Formula, Symmetry, Theory, Result
Pd6Ag5Al, "Cmmm, #65", r²SCAN, energy above the convex hull 22 meV atom⁻¹; cohesive energy per atom 3.79 eV/atom; electronic DOS g(EF) 0.20 per eV per atom; Sommerfeld parameter γ from the bare DOS at EF 5.6 mJ/(mol K²); mass density 10.57 g cm⁻³
MoPd4Pt5, "P4/mmm, #123", r²SCAN, energy above the convex hull 25 meV atom⁻¹; cohesive energy per atom 5.18 eV/atom; electronic DOS g(EF) 1.34 per eV per atom; Sommerfeld parameter γ from the bare DOS at EF 31.7 mJ/(mol K²); mass density 16.48 g cm⁻³; ΔEf with SOC -0.135 eV/atom
HfZrPt6, "P4/mmm, #123", r²SCAN, energy above the convex hull 10 meV atom⁻¹; cohesive energy per atom 6.89 eV/atom; electronic DOS g(EF) 0.06 per eV per atom; Sommerfeld parameter γ from the bare DOS at EF 1.20 mJ/(mol K²); mass density 18.48 g cm⁻³; ΔEf with SOC -1.096 eV/atom
Ni2PtNpO8, "Cmmm, #65", r2SCAN+U, energy above the convex hull 37 meV atom⁻¹; electronic DOS g(EF) 0.23 per eV per atom; Sommerfeld parameter γ from the bare DOS at EF 6.6 mJ/(mol K²); mass density 8.39 g cm⁻³; ΔEf with SOC -1.629 eV/atom
Zr4FeCo3, "I4/mmm, #139", r²SCAN, energy above the convex hull 21 meV atom⁻¹; cohesive energy per atom 5.46 eV/atom; electronic DOS g(EF) 0.52 per eV per atom; Sommerfeld parameter γ from the bare DOS at EF 9.76 mJ/(mol K²); mass density 7.54 g cm⁻³
FeCo5, "P-3m1, #164", r²SCAN, energy above the convex hull 9 meV atom⁻¹; cohesive energy per atom 4.78 eV/atom; electronic DOS g(EF) 0.77 per eV per atom; Sommerfeld parameter γ from the bare DOS at EF 10.86 mJ/(mol K²); mass density 8.73 g cm⁻³
NiPd4AlP, "P4/mmm, #123", r²SCAN, energy above the convex hull 67 meV atom⁻¹; cohesive energy per atom 4.59 eV/atom; electronic DOS g(EF) 0.14 per eV per atom; Sommerfeld parameter γ from the bare DOS at EF 2.31 mJ/(mol K²); mass density 9.17 g cm⁻³
TiNb14Sn, "P4/mmm, #123", r²SCAN, energy above the convex hull 43 meV atom⁻¹; cohesive energy per atom 6.16 eV/atom; electronic DOS g(EF) 1.18 per eV per atom; Sommerfeld parameter γ from the bare DOS at EF 44.5 mJ/(mol K²); mass density 8.37 g cm⁻³; ΔEf with SOC -0.031 eV/atom
Ir3Ge4, "Pnma, #62", r²SCAN, energy above the convex hull 54 meV atom⁻¹; cohesive energy per atom 5.56 eV/atom; electronic DOS g(EF) 0.12 per eV per atom; Sommerfeld parameter γ from the bare DOS at EF 2.03 mJ/(mol K²); mass density 12.89 g cm⁻³; ΔEf with SOC -0.266 eV/atom
La2Ir9Al16, "Immm, #71", r²SCAN, energy above the convex hull 2 meV atom⁻¹; cohesive energy per atom 5.73 eV/atom; electronic DOS g(EF) 0.30 per eV per atom; Sommerfeld parameter γ from the bare DOS at EF 19.2 mJ/(mol K²); mass density 9.24 g cm⁻³; ΔEf with SOC -0.928 eV/atom
WMo6, I4/mmm, r²SCAN, energy above the convex hull 3 meV atom⁻¹; cohesive energy per atom 5.96 eV/atom; electronic DOS g(EF) 0.56 per eV per atom; Sommerfeld parameter γ from the bare DOS at EF 9.24 mJ/(mol K²); mass density 11.49 g cm⁻³; ΔEf with SOC 0.004 eV/atom
tetragonal MnFeAs, -, r²SCAN, energy above the convex hull 4 meV atom⁻¹; cohesive energy per atom 3.88 eV/atom; electronic DOS g(EF) 0.34 per eV per atom; Sommerfeld parameter γ from the bare DOS at EF 2.40 mJ/(mol K²); mass density 7.03 g cm⁻³
Zr6Au5In, "Immm, #71", r²SCAN, energy above the convex hull 65 meV atom⁻¹; cohesive energy per atom 4.98 eV/atom; electronic DOS g(EF) 0.80 per eV per atom; Sommerfeld parameter γ from the bare DOS at EF 22.6 mJ/(mol K²); mass density 11.4 g cm⁻³; ΔEf with SOC -0.540 eV/atom
CoAlOsO6, "P-31c, #163", r2SCAN+U, energy above the convex hull 97 meV atom⁻¹; electronic DOS g(EF) 0.06 per eV per atom; Sommerfeld parameter γ from the bare DOS at EF 1.17 mJ/(mol K²); mass density 6.80 g cm⁻³; ΔEf with SOC -1.745 eV/atom
LaCuZn, "Pnma, #62", r²SCAN, energy above the convex hull 7 meV atom⁻¹; cohesive energy per atom 3.39 eV/atom; electronic DOS g(EF) 0.57 per eV per atom; Sommerfeld parameter γ from the bare DOS at EF 4.02 mJ/(mol K²); mass density 7.12 g cm⁻³
SrAu6Ge4, "I-42m, #121", r²SCAN, energy above the convex hull 127 meV atom⁻¹; cohesive energy per atom 3.58 eV/atom; electronic DOS g(EF) 0.24 per eV per atom; Sommerfeld parameter γ from the bare DOS at EF 6.2 mJ/(mol K²); mass density 11.21 g cm⁻³; ΔEf with SOC -0.147 eV/atom
CaLa2Co, "R-3m, #166", r²SCAN, energy above the convex hull 92 meV atom⁻¹; cohesive energy per atom 3.62 eV/atom; electronic DOS g(EF) 0.95 per eV per atom; Sommerfeld parameter γ from the bare DOS at EF 8.96 mJ/(mol K²); mass density 4.50 g cm⁻³
Ni4Pt4Cu5, "I4/m, #87", r²SCAN, energy above the convex hull 42 meV atom⁻¹; cohesive energy per atom 4.77 eV/atom; electronic DOS g(EF) 0.73 per eV per atom; Sommerfeld parameter γ from the bare DOS at EF 22.2 mJ/(mol K²); mass density 13.61 g cm⁻³; ΔEf with SOC -0.087 eV/atom
Ca2Y4Sb3N2, "I4/mmm, #139", r2SCAN+rVV10, energy above the convex hull 104 meV atom⁻¹; cohesive energy per atom 5.07 eV/atom; electronic DOS g(EF) 0.25 per eV per atom; Sommerfeld parameter γ from the bare DOS at EF 6.4 mJ/(mol K²); mass density 5.05 g cm⁻³; ΔEf with SOC -1.451 eV/atom
MgGa3Al, "Cmce, #64", r²SCAN, energy above the convex hull 112 meV atom⁻¹; cohesive energy per atom 2.75 eV/atom; electronic DOS g(EF) 0.31 per eV per atom; Sommerfeld parameter γ from the bare DOS at EF 3.70 mJ/(mol K²); mass density 4.72 g cm⁻³
NiRh2Pd, P4/mmm, r²SCAN, energy above the convex hull 75 meV atom⁻¹; cohesive energy per atom 4.84 eV/atom; electronic DOS g(EF) 1.15 per eV per atom; Sommerfeld parameter γ from the bare DOS at EF 10.84 mJ/(mol K²); mass density 11.42 g cm⁻³
Ca2Cu2Al, "C2/c, #15", r²SCAN, energy above the convex hull 8 meV atom⁻¹; cohesive energy per atom 3.34 eV/atom; electronic DOS g(EF) 0.63 per eV per atom; Sommerfeld parameter γ from the bare DOS at EF 7.40 mJ/(mol K²); mass density 3.69 g cm⁻³
MgTaRh2, "P4/mmm, #123", r²SCAN, energy above the convex hull 32 meV atom⁻¹; cohesive energy per atom 5.73 eV/atom; electronic DOS g(EF) 0.70 per eV per atom; Sommerfeld parameter γ from the bare DOS at EF 6.56 mJ/(mol K²); mass density 10.92 g cm⁻³; ΔEf with SOC -0.601 eV/atom
PdPtCu3, C2/m, r²SCAN, energy above the convex hull 26 meV atom⁻¹; cohesive energy per atom 4.42 eV/atom; electronic DOS g(EF) 0.41 per eV per atom; Sommerfeld parameter γ from the bare DOS at EF 4.75 mJ/(mol K²); mass density 12.55 g cm⁻³; ΔEf with SOC -0.117 eV/atom